Calculated properties

Ta8Ru (space group I4/mmm)
functional: r2SCAN
volume of the unit cell: 314.9 Å³
number of formula units Z: 2
volume per atom: 17.49 Å³

Co2Ni3Cu2 (space group Cm)
functional: PBEsol
volume of the unit cell (Z = 2): 149.0 Å³